Computed values

## orthorhombic Zn3La3Ge (space group Imm2)
r2SCAN meta-GGA results
minimum Zn–Ge interatomic distance: 2.53 angstrom
distance between nearest zinc atoms: 2.54 angstrom
minimum La–Zn interatomic distance: 3.17 angstrom
minimum La–Ge interatomic distance: 3.23 angstrom